Simulation summary

r2SCAN, harmonic, at constant volume run on VSbO₅ (Cc, No. 9) finished: harmonic heat capacity at 298 K by r2SCAN = 127.4 J/(mol K)
r2SCAN+U run on MoPO₄F (C2/m, No. 12) finished: vibrational entropy (50 K) = 7.7 J/(mol K), vibrational entropy (100 K) = 28.7 J/(mol K), vibrational entropy (200 K) = 76.3 J/(mol K), vibrational entropy (298 K) = 118.3 J/(mol K), vibrational entropy (600 K) = 214.2 J/(mol K), vibrational entropy (1000 K) = 295.4 J/(mol K)
DFT-PBEsol run on CuAu-ordered copper aluminium diselenide (CuAlSe2) finished: lowest optical phonon at the zone centre (negative if imaginary) = 66.48 cm⁻¹, mean linear thermal expansion coefficient at 300 K = 6.143 10⁻⁶/K, mean Grüneisen parameter at 300 K = 0.760, heat capacity at constant pressure at 300 K = 92.28 J/(mol K), entropy at 298.15 K = 134.00 J/(mol K)
DFT-r2SCAN run on NiHo₂Ge₆ (Amm2, No. 38) finished: energy above hull = 20 meV/atom, states at Fermi level = 0.21 per eV per atom, unenhanced Sommerfeld coefficient = 4.50 mJ/(mol K²), density = 8.08 g/cm³
DFT-r2SCAN run on RhCoTi₂ (P4/mmm, No. 123) finished: energy above hull = 14 meV/atom, cohesive energy = 5.48 eV/atom, states at Fermi level = 0.75 per eV per atom, unenhanced Sommerfeld coefficient = 7.12 mJ/(mol K²), density = 7.55 g/cm³
DFT-PBEsol run on BiInSe₂ (R3m, No. 160) finished: lowest optical phonon at the zone centre (negative if imaginary) = 51.45 cm⁻¹, mean linear thermal expansion coefficient at 300 K = 16.86 10⁻⁶/K, mean Grüneisen parameter at 300 K = 1.251, heat capacity at constant pressure at 300 K = 100.04 J/(mol K), entropy at 298.15 K = 199.24 J/(mol K)
DFT-r2SCAN run on Ga-doped Pd₈Al₂₁ (Ga on 21/42 Al sites) (remark: it fails the test of stability) finished: volume change on forming from the elements = -6.35 %, heat of formation = -0.467 eV/atom, energy above competing phases = 0.075 eV/atom
r2SCAN+rVV10 run on AgGe₂TeSe₂ (Cmc2₁, No. 36) finished: energy above hull = 113 meV/atom, cohesive energy = 3.28 eV/atom, states at Fermi level = 0.40 per eV per atom, unenhanced Sommerfeld coefficient = 5.70 mJ/(mol K²), density = 5.67 g/cm³, formation energy with spin-orbit coupling = -0.074 eV/atom
DFT-r2SCAN run on Al₃Fe₄Si (P4/mmm, No. 123) finished: isochoric heat capacity (50 K) = 18.4 J/(mol K), isochoric heat capacity (100 K) = 73.6 J/(mol K), isochoric heat capacity (200 K) = 144.8 J/(mol K), isochoric heat capacity (298 K) = 171.2 J/(mol K), isochoric heat capacity (600 K) = 192.0 J/(mol K), isochoric heat capacity (1000 K) = 196.8 J/(mol K)
DFT-r2SCAN run on Pt₅Ca (P6/mmm, No. 191) finished: isochoric heat capacity (50 K) = 67.2 J/(mol K), isochoric heat capacity (100 K) = 114.6 J/(mol K), isochoric heat capacity (200 K) = 139.2 J/(mol K), isochoric heat capacity (298 K) = 144.6 J/(mol K), isochoric heat capacity (600 K) = 148.2 J/(mol K), isochoric heat capacity (1000 K) = 149.4 J/(mol K)
DFT-r2SCAN run on Cu₁₄GeSi (Amm2, No. 38) finished: energy above hull = 52 meV/atom, cohesive energy = 3.91 eV/atom, states at Fermi level = 0.28 per eV per atom, unenhanced Sommerfeld coefficient = 10.7 mJ/(mol K²), density = 8.74 g/cm³
DFT-r2SCAN run on Cu₃PtY₄ (Pmm2, No. 25) finished: energy above hull = 8 meV/atom, cohesive energy = 4.76 eV/atom, states at Fermi level = 0.69 per eV per atom, unenhanced Sommerfeld coefficient = 12.96 mJ/(mol K²), density = 7.08 g/cm³, formation energy with spin-orbit coupling = -0.527 eV/atom